Simulation summary

Compound & Space group & Method & Result \\
\hline
Sc2MgC & R-3m, rhombohedral & r2SCAN & interband imaginary permittivity ε″ at 0.5 eV 54; interband imaginary permittivity ε″ at 0.75 eV 54; interband imaginary permittivity ε″ at 1 eV 31; interband imaginary permittivity ε″ at 1.25 eV 18; interband imaginary permittivity ε″ at 1.5 eV 10; interband imaginary permittivity ε″ at 2 eV 16 \\
ScMgTi2N & P4/mmm, tetragonal & r2SCAN & interband imaginary permittivity ε″ at 3 eV 13; interband imaginary permittivity ε″ at 5 eV 6.4 \\
Zr3PtO & Cmcm & r2SCAN & interband imaginary permittivity ε″ at 3 eV 12; interband imaginary permittivity ε″ at 5 eV 11 \\
Ni4RuGa5 & P4/mmm, tetragonal & r2SCAN & interband imaginary permittivity ε″ at 0.5 eV 56; interband imaginary permittivity ε″ at 0.75 eV 43; interband imaginary permittivity ε″ at 1 eV 21; interband imaginary permittivity ε″ at 1.25 eV 14; interband imaginary permittivity ε″ at 1.5 eV 12; interband imaginary permittivity ε″ at 2 eV 14 \\
Y3RuRh2 & Cmmm, orthorhombic & r2SCAN & interband imaginary permittivity ε″ at 3 eV 9.1; interband imaginary permittivity ε″ at 5 eV 9.4 \\
InGa5 & Cmmm, orthorhombic & r2SCAN & interband imaginary permittivity ε″ at 0.5 eV 103; interband imaginary permittivity ε″ at 0.75 eV 67; interband imaginary permittivity ε″ at 1 eV 56; interband imaginary permittivity ε″ at 1.25 eV 54; interband imaginary permittivity ε″ at 1.5 eV 40; interband imaginary permittivity ε″ at 2 eV 19 \\
MgIr4Ga3 & P4/mmm, tetragonal & r2SCAN & interband imaginary permittivity ε″ at 0.5 eV 21; interband imaginary permittivity ε″ at 0.75 eV 18; interband imaginary permittivity ε″ at 1 eV 15; interband imaginary permittivity ε″ at 1.25 eV 17; interband imaginary permittivity ε″ at 1.5 eV 17; interband imaginary permittivity ε″ at 2 eV 15 \\
Ag5GeTe6 & C2/m, monoclinic & r²SCAN+rVV10 & interband imaginary permittivity ε″ at 3 eV 11; interband imaginary permittivity ε″ at 5 eV 5.7 \\
PbGaTeO6 & P-31c, trigonal & r2SCAN & interband imaginary permittivity ε″ at 0.5 eV 0.03; interband imaginary permittivity ε″ at 0.75 eV 0.01; interband imaginary permittivity ε″ at 1 eV 0.00; interband imaginary permittivity ε″ at 1.25 eV 0.00; interband imaginary permittivity ε″ at 1.5 eV 0.06; interband imaginary permittivity ε″ at 2 eV 2.3 \\
Rh2NbSi & P4/mmm, tetragonal & r2SCAN & interband imaginary permittivity ε″ at 3 eV 21; interband imaginary permittivity ε″ at 5 eV 12 \\
Nb3Mo7 & C2/m, monoclinic & r2SCAN & interband imaginary permittivity ε″ at 0.5 eV 29; interband imaginary permittivity ε″ at 0.75 eV 23; interband imaginary permittivity ε″ at 1 eV 34; interband imaginary permittivity ε″ at 1.25 eV 38; interband imaginary permittivity ε″ at 1.5 eV 35; interband imaginary permittivity ε″ at 2 eV 25 \\
Er2NiAs2 & P6_3/mmc, hexagonal & r2SCAN & interband imaginary permittivity ε″ at 3 eV 10; interband imaginary permittivity ε″ at 5 eV 9.1 \\
Mg3Pd4 & R-3, rhombohedral & r2SCAN & interband imaginary permittivity ε″ at 0.5 eV 96; interband imaginary permittivity ε″ at 0.75 eV 50; interband imaginary permittivity ε″ at 1 eV 30; interband imaginary permittivity ε″ at 1.25 eV 21; interband imaginary permittivity ε″ at 1.5 eV 17; interband imaginary permittivity ε″ at 2 eV 13 \\
SrRh4Zn8 & I4/mmm, tetragonal & r2SCAN & interband imaginary permittivity ε″ at 0.5 eV 59; interband imaginary permittivity ε″ at 0.75 eV 37; interband imaginary permittivity ε″ at 1 eV 27; interband imaginary permittivity ε″ at 1.25 eV 19; interband imaginary permittivity ε″ at 1.5 eV 14; interband imaginary permittivity ε″ at 2 eV 11 \\
WRhB & Cmcm, orthorhombic & r2SCAN & interband imaginary permittivity ε″ at 3 eV 23; interband imaginary permittivity ε″ at 5 eV 10 \\
Pd7Al2Sn & I4/mmm, tetragonal & r2SCAN & interband imaginary permittivity ε″ at 3 eV 10; interband imaginary permittivity ε″ at 5 eV 5.2 \\